{"formula": "Au₆GaPd", "sg": "I4/mmm", "xc": "DFT (LDA)", "unit cell volume (Z = 2) [Å³]": 260.3, "volume per atom [Å³]": 16.27}